Rh3NiGa2 (P-3m1) by PBEsol+DMFT => electronic heat capacity coefficient γ 25.494 mJ/(mol K²)
amorphous (SnO2)0.75(Ga2O3)0.131(Al2O3)0.119 by r²SCAN+rVV10 (remark: a learned potential made the glass) => vibrational entropy at 300 K 2.18 k_B per atom, zero-point energy 73.4 meV/atom
Y2Rh5Zn2Ga (P4/mbm) by DFT-r2SCAN => energy above hull 69 meV/atom, cohesive energy 4.79 eV/atom, states at Fermi level 0.53 per eV per atom, unenhanced Sommerfeld coefficient 12.5 mJ/(mol K²), density 9.14 g/cm³
TbIrIn (P-62m) by DFT-r2SCAN (remark: 4f levels left out) => energy above hull 0.0 meV/atom, states at Fermi level 0.62 per eV per atom, unenhanced Sommerfeld coefficient 4.38 mJ/(mol K²), density 12.13 g/cm³, formation energy with spin-orbit coupling -0.831 eV/atom